Calculations on AsCo2Sn (P2_1/c, #14) with r2SCAN meta-GGA yield a 4s orbital population per As atom (occupied states) of 1.6, a DOS-weighted average of E − E_F over occupied As 4s states of -12.27 eV, a 4p orbital population per As atom (occupied states) of 3.6 and a DOS-weighted average of E − E_F over occupied As 4p states of -4.82 eV.

With r2SCAN meta-GGA, we obtain for CuNd2S5Sc (Cmc2_1, #36) a 5d orbital population per Nd atom (occupied states) of 1.8, a 3d orbital population per Cu atom (occupied states) of 9.7, a barycentre of the filled part of the Cu 3d band referenced to the valence band edge E_v of -2.15 eV, a 3d orbital population per Sc atom (occupied states) of 1.7, a 3p orbital population per S atom (occupied states) of 4.8 and a barycentre of the filled part of the S 3p band referenced to the valence band edge E_v of -3.45 eV.

Calculations on MgO8S2Sn (C2/m, #12) with r2SCAN meta-GGA yield a 2p orbital population per O atom (occupied states) of 4.9 and a barycentre of the filled part of the O 2p band referenced to the valence band edge E_v of -3.49 eV.

Calculations on Ba3SrCu2 (C2/m) with r2SCAN+rVV10 yield a 5p orbital population per Ba atom (occupied states) of 6.0, a DOS-weighted average of E − E_F over occupied Ba 5p states of -14.48 eV, a 3d orbital population per Cu atom (occupied states) of 9.9 and a DOS-weighted average of E − E_F over occupied Cu 3d states of -3.02 eV.

Calculations on ordered Ta0.5Nb0.5Pd (Pmmm, #47) with r2SCAN meta-GGA yield a 5d orbital population per Ta atom (occupied states) of 3.9, a DOS-weighted average of E − E_F over occupied Ta 5d states of -2.35 eV, a 4d orbital population per Nb atom (occupied states) of 4.2, a DOS-weighted average of E − E_F over occupied Nb 4d states of -2.23 eV, a 4d orbital population per Pd atom (occupied states) of 9.1 and a DOS-weighted average of E − E_F over occupied Pd 4d states of -3.81 eV.

With r2SCAN+rVV10, we obtain for Ce2Cs3S6Sn (C2/m, #12) a 5p orbital population per Cs atom (occupied states) of 6.0, a DOS-weighted average of E − E_F over occupied Cs 5p states of -9.00 eV, a 5d orbital population per Ce atom (occupied states) of 2.0, a 4f orbital population per Ce atom (occupied states) of 1.1, a DOS-weighted average of E − E_F over occupied Ce 4f states of -0.79 eV and a 5s orbital population per Sn atom (occupied states) of 1.9.

With r2SCAN meta-GGA, we obtain for LaPdAgAl2 (P4/nmm) a 5d orbital population per La atom (occupied states) of 2.1, a DOS-weighted average of E − E_F over occupied La 5d states of -2.15 eV, a 4f orbital population per La atom (occupied states) of 0.1, a DOS-weighted average of E − E_F over occupied La 4f states of -1.73 eV, a 4d orbital population per Pd atom (occupied states) of 9.3 and a DOS-weighted average of E − E_F over occupied Pd 4d states of -3.55 eV.

Calculations on Fe4Ge2Lu (Pnnm, #58) with r2SCAN meta-GGA yield a 5d orbital population per Lu atom (occupied states) of 2.4, a DOS-weighted average of E − E_F over occupied Lu 5d states of -2.83 eV, a 4f orbital population per Lu atom (occupied states) of 14, a DOS-weighted average of E − E_F over occupied Lu 4f states of -4.74 eV, a 3d orbital population per Fe atom (occupied states) of 6.8 and a DOS-weighted average of E − E_F over occupied Fe 3d states of -2.45 eV.

Calculations on InPd3Pt2 (P2_1/m, #11) with r2SCAN meta-GGA yield a 5p orbital population per In atom (occupied states) of 2.0 and a DOS-weighted average of E − E_F over occupied In 5p states of -4.02 eV.

Calculations on Mg30NiO32Sr (P4/mmm, #123) with r2SCAN+U yield a 3d orbital population per Ni atom (occupied states) of 8.2, a barycentre of the filled part of the Ni 3d band referenced to the valence band edge E_v of -2.51 eV, a 2p orbital population per O atom (occupied states) of 5.5 and a barycentre of the filled part of the O 2p band referenced to the valence band edge E_v of -2.26 eV.

With r2SCAN+rVV10, we obtain for OsOBrCl (Imm2) a 5d orbital population per Os atom (occupied states) of 6.1, a barycentre of the filled part of the Os 5d band referenced to the valence band edge E_v of -3.54 eV, a 2p orbital population per O atom (occupied states) of 4.8, a barycentre of the filled part of the O 2p band referenced to the valence band edge E_v of -5.43 eV, a 4p orbital population per Br atom (occupied states) of 5.1 and a barycentre of the filled part of the Br 4p band referenced to the valence band edge E_v of -4.00 eV.

With r2SCAN meta-GGA, we obtain for AlGaNbTi (Pmmm, #47) a 4p orbital population per Ga atom (occupied states) of 2.4, a DOS-weighted average of E − E_F over occupied Ga 4p states of -3.32 eV, a 3p orbital population per Al atom (occupied states) of 2.2 and a DOS-weighted average of E − E_F over occupied Al 3p states of -3.44 eV.

With r2SCAN+rVV10, we obtain for Cl4K3Tl (I4/mmm, #139) a 3p orbital population per K atom (occupied states) of 6.0, a barycentre of the filled part of the K 3p band referenced to the valence band edge E_v of -12.52 eV, a 6s orbital population per Tl atom (occupied states) of 1.9, a barycentre of the filled part of the Tl 6s band referenced to the valence band edge E_v of -3.52 eV, a 6p orbital population per Tl atom (occupied states) of 0.8 and a 3p orbital population per Cl atom (occupied states) of 5.7.

With r2SCAN meta-GGA, we obtain for La2S6ScV (P2_1/c, #14) a 5d orbital population per La atom (occupied states) of 1.7, a 4f orbital population per La atom (occupied states) of 0.2, a barycentre of the filled part of the La 4f band referenced to the valence band edge E_v of -2.00 eV, a 3d orbital population per Sc atom (occupied states) of 1.6, a 3d orbital population per V atom (occupied states) of 3.6 and a barycentre of the filled part of the V 3d band referenced to the valence band edge E_v of -1.97 eV.

With r2SCAN meta-GGA, we obtain for Pd8Ga2Te (C2/m) a 4d orbital population per Pd atom (occupied states) of 9.3, a DOS-weighted average of E − E_F over occupied Pd 4d states of -2.81 eV, a 4s orbital population per Ga atom (occupied states) of 1.2, a DOS-weighted average of E − E_F over occupied Ga 4s states of -7.18 eV, a 4p orbital population per Ga atom (occupied states) of 2.0 and a DOS-weighted average of E − E_F over occupied Ga 4p states of -3.81 eV.

With r2SCAN+U, we obtain for TlNpSn2Cl8 (P-1) a 6s orbital population per Tl atom (occupied states) of 2.0, a barycentre of the filled part of the Tl 6s band referenced to the valence band edge E_v of -4.05 eV, a 6p orbital population per Tl atom (occupied states) of 0.7, a 6d orbital population per Np atom (occupied states) of 1.6, a 5f orbital population per Np atom (occupied states) of 4.2 and a barycentre of the filled part of the Np 5f band referenced to the valence band edge E_v of -0.37 eV.

Calculations on O3RaZn2 (I4/mmm, #139) with r2SCAN meta-GGA yield a 3d orbital population per Zn atom (occupied states) of 9.9, a barycentre of the filled part of the Zn 3d band referenced to the valence band edge E_v of -5.33 eV, a 2p orbital population per O atom (occupied states) of 5.4 and a barycentre of the filled part of the O 2p band referenced to the valence band edge E_v of -2.76 eV.

Calculations on Cs2CuI3 (C2/c) with r2SCAN+rVV10 yield a 5p orbital population per Cs atom (occupied states) of 6.0, a barycentre of the filled part of the Cs 5p band referenced to the valence band edge E_v of -8.32 eV, a 3d orbital population per Cu atom (occupied states) of 9.9, a barycentre of the filled part of the Cu 3d band referenced to the valence band edge E_v of -0.97 eV, a 5p orbital population per I atom (occupied states) of 5.6 and a barycentre of the filled part of the I 5p band referenced to the valence band edge E_v of -2.21 eV.

With r2SCAN meta-GGA, we obtain for CrNpOS2 (C2/m, #12) a 2p orbital population per O atom (occupied states) of 4.7, a DOS-weighted average of E − E_F over occupied O 2p states of -5.21 eV, a 3p orbital population per S atom (occupied states) of 4.6 and a DOS-weighted average of E − E_F over occupied S 3p states of -4.02 eV.

With r2SCAN meta-GGA, we obtain for CrPa8S17 (C2/m, #12) a 3d orbital population per Cr atom (occupied states) of 4.7, a DOS-weighted average of E − E_F over occupied Cr 3d states of -3.14 eV, a 6d orbital population per Pa atom (occupied states) of 2.4, a 5f orbital population per Pa atom (occupied states) of 1.8, a DOS-weighted average of E − E_F over occupied Pa 5f states of -1.57 eV and a 3p orbital population per S atom (occupied states) of 4.4.

Calculations on C8H6FNO (P2_1, #4) with r2SCAN+rVV10 yield a 2p orbital population per C atom (occupied states) of 2.6, a barycentre of the filled part of the C 2p band referenced to the valence band edge E_v of -5.53 eV, a 1s orbital population per H atom (occupied states) of 0.6, a barycentre of the filled part of the H 1s band referenced to the valence band edge E_v of -6.68 eV, a 2p orbital population per O atom (occupied states) of 4.7 and a barycentre of the filled part of the O 2p band referenced to the valence band edge E_v of -3.89 eV.

Calculations on C10H8Br2Cl2CuN2 (P2_1/c, #14) with r2SCAN+rVV10 yield a 2p orbital population per N atom (occupied states) of 3.5, a barycentre of the filled part of the N 2p band referenced to the valence band edge E_v of -5.50 eV, a 1s orbital population per H atom (occupied states) of 0.7, a barycentre of the filled part of the H 1s band referenced to the valence band edge E_v of -6.61 eV, a 3d orbital population per Cu atom (occupied states) of 9.4 and a barycentre of the filled part of the Cu 3d band referenced to the valence band edge E_v of -2.27 eV.

Calculations on GaHfIrPd (F-43m, #216) with r2SCAN meta-GGA yield a 4s orbital population per Ga atom (occupied states) of 1.1, a DOS-weighted average of E − E_F over occupied Ga 4s states of -7.60 eV, a 4p orbital population per Ga atom (occupied states) of 2.4 and a DOS-weighted average of E − E_F over occupied Ga 4p states of -4.09 eV.

With r2SCAN meta-GGA, we obtain for BaSrAuGe2Si (Fmmm) a 5p orbital population per Ba atom (occupied states) of 6.0, a DOS-weighted average of E − E_F over occupied Ba 5p states of -13.77 eV, a 5d orbital population per Au atom (occupied states) of 9.7, a DOS-weighted average of E − E_F over occupied Au 5d states of -5.22 eV, a 4s orbital population per Ge atom (occupied states) of 1.5 and a DOS-weighted average of E − E_F over occupied Ge 4s states of -8.97 eV.

Calculations on Tl3Bi3TiSe8 (R-3m) with r2SCAN+rVV10 yield a 3d orbital population per Ti atom (occupied states) of 2.5, a barycentre of the filled part of the Ti 3d band referenced to the valence band edge E_v of -2.30 eV, a 4p orbital population per Se atom (occupied states) of 4.6 and a barycentre of the filled part of the Se 4p band referenced to the valence band edge E_v of -2.40 eV.

With r2SCAN+rVV10, we obtain for CoNbTe2 (P21/c) a 5p orbital population per Te atom (occupied states) of 4.2 and a DOS-weighted average of E − E_F over occupied Te 5p states of -3.66 eV.

Calculations on FeNiPdPt (I-4m2, #119) with r2SCAN meta-GGA yield a 3d orbital population per Fe atom (occupied states) of 6.4, a DOS-weighted average of E − E_F over occupied Fe 3d states of -3.74 eV, a 3d orbital population per Ni atom (occupied states) of 8.8, a DOS-weighted average of E − E_F over occupied Ni 3d states of -1.90 eV, a 4d orbital population per Pd atom (occupied states) of 9.3 and a DOS-weighted average of E − E_F over occupied Pd 4d states of -3.53 eV.

Calculations on KNaCl2 (R-3m) with r2SCAN+rVV10 yield a 3p orbital population per K atom (occupied states) of 6.0, a barycentre of the filled part of the K 3p band referenced to the valence band edge E_v of -10.91 eV, a 3p orbital population per Cl atom (occupied states) of 5.8 and a barycentre of the filled part of the Cl 3p band referenced to the valence band edge E_v of -0.63 eV.

With r2SCAN meta-GGA, we obtain for Pd5Pt4Zn (Pmmm, #47) a 4d orbital population per Pd atom (occupied states) of 9.3, a DOS-weighted average of E − E_F over occupied Pd 4d states of -2.78 eV, a 5d orbital population per Pt atom (occupied states) of 9.0, a DOS-weighted average of E − E_F over occupied Pt 5d states of -3.08 eV, a 3d orbital population per Zn atom (occupied states) of 10 and a DOS-weighted average of E − E_F over occupied Zn 3d states of -7.14 eV.

Calculations on Cu2Ga2Ni3 (C2/m, #12) with r2SCAN meta-GGA yield a 3d orbital population per Ni atom (occupied states) of 8.9, a DOS-weighted average of E − E_F over occupied Ni 3d states of -1.80 eV, a 3d orbital population per Cu atom (occupied states) of 9.7, a DOS-weighted average of E − E_F over occupied Cu 3d states of -3.32 eV, a 4s orbital population per Ga atom (occupied states) of 1.3 and a DOS-weighted average of E − E_F over occupied Ga 4s states of -7.45 eV.

With r2SCAN+U, we obtain for Fr2NaMo3F12 (R-3m) a 4d orbital population per Mo atom (occupied states) of 3.8, a barycentre of the filled part of the Mo 4d band referenced to the valence band edge E_v of -2.88 eV, a 2p orbital population per F atom (occupied states) of 5.7 and a barycentre of the filled part of the F 2p band referenced to the valence band edge E_v of -4.59 eV.

With r2SCAN+rVV10, we obtain for C6H10NNaO9S (P-1, #2) a 1s orbital population per H atom (occupied states) of 0.5, a barycentre of the filled part of the H 1s band referenced to the valence band edge E_v of -6.34 eV, a 3p orbital population per S atom (occupied states) of 1.5 and a barycentre of the filled part of the S 3p band referenced to the valence band edge E_v of -6.67 eV.